DFT results

Formula & Symmetry & measured & Theory & Result \\
\hline
monoclinic F7 Li7 O4 V2 & C2, No. 5 & - & r2SCAN+U & density 3.01 g/cm³; energy above competing phases 84 meV/atom \\
hexagonal iron vanadium oxide (FeVO$_{3}$) & P6$_{3}$/mmc, No. 194 & - & r2SCAN+rVV10 & density 4.97 g/cm³; energy above competing phases 143 meV/atom; cohesive energy 5.78 eV/atom; states at Fermi level 0.43 per eV per atom \\
rhombohedral lithium chromium vanadium oxide (LiCr$_{2}$VO$_{6}$) & R3, No. 146 & - & DFT (r2SCAN) & density 4.50 g/cm³; energy above competing phases 54 meV/atom; cohesive energy 5.47 eV/atom \\
hexagonal cesium molybdenum fluoride (CsMoF$_{4}$) & P$\bar{6}$2m, No. 189 & - & DFT (r2SCAN) & density 4.36 g/cm³; energy above competing phases 29 meV/atom; cohesive energy 4.43 eV/atom \\
orthorhombic As1 O4 Tl3 & Imm2, No. 44 & - & DFT (r2SCAN) & density 7.96 g/cm³; energy above competing phases 34 meV/atom; cohesive energy 3.71 eV/atom \\
tetragonal rubidium iron bromide (Rb$_{2}$FeBr$_{5}$) & P4/mmm, No. 123 & - & r2SCAN+rVV10 & density 3.79 g/cm³; energy above competing phases 37 meV/atom; cohesive energy 3.10 eV/atom \\
orthorhombic scandium titanium germanide (ScTiGe) & Pnma, No. 62 & - & DFT (PBEsol) & density 5.08 g/cm³; states at Fermi level 1.21 per eV per atom \\
Sc2RhAgBi2 & P-4m2 & - & r2SCAN+rVV10 & density 8.72 g/cm³; energy above competing phases 5 meV/atom; cohesive energy 4.40 eV/atom \\
tetragonal Ba1 O4 Te1 & I4$_{1}$/a, No. 88 & - & DFT (r2SCAN) & density 5.34 g/cm³; energy above competing phases 56 meV/atom; cohesive energy 4.50 eV/atom \\
hexagonal thallium iodide (TlI) & P6$_{3}$/mmc, No. 194 & TlI (Cmcm): cohesive energy = 2.1 eV per atom; TlI (yellow, Cmcm): density = 7.09 g/cm³ & r2SCAN+rVV10 & density 5.24 g/cm³; energy above competing phases 134 meV/atom; cohesive energy 2.49 eV/atom \\
monoclinic barium copper manganese oxide (BaCuMnO$_{3}$) & C2/c, No. 15 & - & DFT (r2SCAN) & density 5.46 g/cm³; energy above competing phases 179 meV/atom; cohesive energy 4.95 eV/atom \\
LiTaIrIn & F-43m & - & DFT (r2SCAN) & density 13.04 g/cm³; energy above competing phases 18 meV/atom; cohesive energy 5.26 eV/atom \\
tetragonal Br2 Pt2 Se1 & I$\bar{4}$m2, No. 119 & - & DFT (r2SCAN) & density 8.22 g/cm³; energy above competing phases -12 meV/atom; cohesive energy 3.68 eV/atom \\
rhombohedral nickel iron titanium oxide (NiFe$_{2}$TiO$_{6}$) & R3, No. 146 & - & r2SCAN+U & density 5.14 g/cm³; energy above competing phases 47 meV/atom \\
rhombohedral nickel sulfide (NiS$_{2}$) & R$\bar{3}$m, No. 166 & NiS2 (vaesite, pyrite type, Pa-3): density = 4.45 g/cm³ (X-ray density from cell) & DFT (r2SCAN) & density 4.13 g/cm³; cohesive energy 3.88 eV/atom; states at Fermi level 0.052 per eV per atom \\
monoclinic calcium actinium nitride (CaAcN$_{3}$) & Cm, No. 8 & - & DFT (PBEsol) & density 6.50 g/cm³; states at Fermi level 0.27 per eV per atom \\
orthorhombic scandium nickel silicide (Sc$_{2}$NiSi) & Amm2, No. 38 & - & DFT (PBE) & density 4.17 g/cm³; cohesive energy 5.07 eV/atom; states at Fermi level 0.60 per eV per atom \\
Tm2AlSi2 & Immm & - & DFT (PBE) & density 7.12 g/cm³; energy above competing phases -15 meV/atom; states at Fermi level 0.50 per eV per atom \\
triclinic cesium gold chloride (CsAuCl$_{3}$) & P$\bar{1}$, No. 2 & - & r2SCAN+rVV10 & density 4.98 g/cm³; energy above competing phases 60 meV/atom; cohesive energy 2.97 eV/atom \\
BaNi2Si2 & Cmcm & - & DFT (r2SCAN) & density 5.23 g/cm³; energy above competing phases -36 meV/atom; cohesive energy 4.73 eV/atom; states at Fermi level 0.31 per eV per atom \\
monoclinic Ca1 La1 N1 O1 & P2$_{1}$/c, No. 14 & - & DFT (PBE) & density 5.17 g/cm³; energy above competing phases 67 meV/atom; cohesive energy 5.69 eV/atom \\
monoclinic Ba1 H1 P1 & P2$_{1}$/m, No. 11 & - & r2SCAN+rVV10 & density 3.83 g/cm³; energy above competing phases -63 meV/atom; cohesive energy 3.62 eV/atom \\
Ba2SnTe3 & Pmn21 & - & r2SCAN+rVV10 & density 5.33 g/cm³; cohesive energy 4.03 eV/atom \\
cubic lutetium oxide (LuO) & Fm$\bar{3}$m, No. 225 & - & DFT (r2SCAN) & density 12.35 g/cm³; cohesive energy 6.42 eV/atom; states at Fermi level 0.363 per eV per atom \\
monoclinic Ge2 O7 Pd1 Sr2 & C2/c, No. 15 & - & DFT (r2SCAN) & density 5.17 g/cm³; energy above competing phases 152 meV/atom; cohesive energy 4.99 eV/atom \\
rhombohedral Ag1 N1 O3 & R3c, No. 161 & Ag1 N1 O3 (Pbca): density = 4.352 g/cm³ (given as specific gravity) & r2SCAN+rVV10 & density 4.70 g/cm³; cohesive energy 3.64 eV/atom \\
monoclinic Cr1 Ni1 O6 Sb1 & C2/m, No. 12 & - & DFT (r2SCAN) & density 5.95 g/cm³; cohesive energy 4.67 eV/atom; states at Fermi level 0.044 per eV per atom \\
monoclinic lithium lead indium selenide (LiPb$_{2}$InSe$_{4}$) & C2/m, No. 12 & - & r2SCAN+rVV10 & density 6.99 g/cm³; energy above competing phases 50 meV/atom; cohesive energy 3.46 eV/atom \\
orthorhombic potassium silver gold oxide (K$_{2}$AgAuO$_{4}$) & Immm, No. 71 & - & DFT (r2SCAN) & density 4.93 g/cm³; energy above competing phases 16 meV/atom; cohesive energy 3.25 eV/atom \\
monoclinic cesium niobium technetium oxide (Cs$_{2}$Nb$_{3}$TcO$_{12}$) & P2$_{1}$, No. 4 & - & DFT (r2SCAN) & density 4.83 g/cm³; energy above competing phases 36 meV/atom; cohesive energy 5.88 eV/atom \\
orthorhombic rubidium iron sulfide (RbFe$_{2}$S$_{3}$) & Cmcm, No. 63 & - & DFT (PBE) & density 3.36 g/cm³; energy above competing phases -24 meV/atom; cohesive energy 4.07 eV/atom \\
tetragonal radium indium telluride (RaIn$_{2}$Te$_{4}$) & I422, No. 97 & - & r2SCAN+rVV10 & density 5.89 g/cm³; energy above competing phases 9 meV/atom; cohesive energy 3.35 eV/atom \\